{"formula": "Cu7Zn2Ga2", "sg": "Imm2", "xc": "DFT (r2SCAN)", "mean Bader charge (Cu) [e]": -0.09, "mean Bader charge (Zn) [e]": 0.15, "mean Bader charge (Ga) [e]": 0.15}
{"formula": "Cu2PtO5", "sg": "C2/c", "xc": "r2SCAN+U", "states at Fermi level with spin-orbit coupling [per eV per atom]": 0.14}
{"formula": "Y3PdHg2", "sg": "P-3m1", "xc": "PET-OMAD-S (machine-learned potential)", "lowest optical phonon at the zone centre (negative if imaginary) [cm⁻¹]": 42.26}
{"formula": "RbGaPH", "sg": "P63mc", "xc": "r2SCAN+D3(BJ)", "computed band gap [eV]": 2.21}
{"formula": "ZrSiO4", "sg": "I41/amd", "case": "V(O)-mediated Cl(O) diffusion, zircon-type, triply positive", "xc": "DFT (r2SCAN)", "migration barrier (in all three dimensions) [eV]": 3.37, "top of the highest hop in which the guest moves [eV]": 3.21}
{"formula": "ScRuCu2", "sg": "P4/mmm", "xc": "DFT (r2SCAN)", "interband ε2 (0.5 eV)": 13, "interband ε2 (0.75 eV)": 24, "interband ε2 (1 eV)": 29, "interband ε2 (1.25 eV)": 39, "interband ε2 (1.5 eV)": 39, "interband ε2 (2 eV)": 32}
{"formula": "MgGaMoO4", "sg": "Imma", "case": "at 600 K", "xc": "r2SCAN+U", "frequency below which heat is carried in 100 nm grains (50%) [cm-1]": 110, "frequency below which heat is carried in 100 nm grains (90%) [cm-1]": 238}
{"formula": "Li2NpS3", "sg": "C2/m", "xc": "r2SCAN shifted to the HSE06 gap", "refractive index at 589 nm (perpendicular to the ab plane)": 2.42, "refractive index at 589 nm (at 24° from b)": 2.57, "refractive index at 589 nm (at 24° from a)": 2.61}